Simulation summary

* wurtzstannite CdCu2GeS4, free carriers (electrons): r2SCAN+SOC (remark: The undoped crystal's own electrons and holes change the coefficient by 10 μV/K or more up to 10¹⁸ per cm³ at 900 K, and the second set's often at heavier doping and lower temperature too. Those values hang on the gap, and on giving electrons and holes the same relaxation time. r2SCAN usually makes a gap too narrow. HSE06 gives these bands a gap of 1.67 eV) highest power factor over relaxation time (with a coefficient of at least 100 microvolt per K, 900 K) 7.7 ×10¹⁰ W/(m K² s)
* SnHf3O8(10-1) surface (P2): DFT-r2SCAN surface energy 2.16 J/m²